HSE06 hybrid DFT run on Be2Si3CN4 (I-4m2) finished: volume = 9 Å³/atom
DFT (PBEsol) run on InGaAs2 (indium gallium arsenide) (P4/mmm) finished: volume = 21 Å³/atom